FeIr7 [Fm-3m, no. 225] by r2SCAN (remark: not the ground state) -> unit-cell volume 450.1 Å³, number of atoms in the cell 32, volume per atom 14.07 Å³
BaLa2U2O10 [R-3m] by r2SCAN -> unit cell volume (hexagonal axes, Z = 3) 658.8 Å³
BaCuTeF [P4/nmm] by r²SCAN0 -> unit cell volume (8 atoms) 184.3 Å³
Pd5Mn [Cmmm, no. 65] by optB86b-vdW -> volume of the unit cell (Z = 2) 176.5 Å³, volume per atom 14.71 Å³
Zr2NiP [Amm2, no. 38] by r2SCAN -> unit-cell volume 133.5 Å³, number of atoms in the cell 8, volume per atom 16.69 Å³
DyNiSb [F-43m] by B3LYP -> unit-cell volume (Z = 4) 262.1 Å³
AlGa4NP4 [P1] by HSE06 -> unit cell volume (Z = 1) 180.9 Å³
TlGaO2 [I-42d, no. 122] by r²SCAN+rVV10 -> unit cell volume (16 atoms) 251.2 Å³, volume per atom 15.70 Å³
calcite-type AlBO3 [R-3c] by HSE06 -> unit cell volume (hexagonal axes, Z = 6) 236.7 Å³, volume per atom 7.890 Å³
BaRuB [P4/nmm, no. 129] by vdW-DF3-opt2 -> conventional cell volume 152.8 Å³, number of atoms in the cell 6
In2NP [P3m1, no. 156] by LDA -> unit-cell volume (Z = 1) 79.11 Å³, volume per atom 19.78 Å³
Ta2NiS6 [C2/m, no. 12] by r²SCAN+rVV10 -> cell volume 342.5 Å³, number of atoms in the cell 18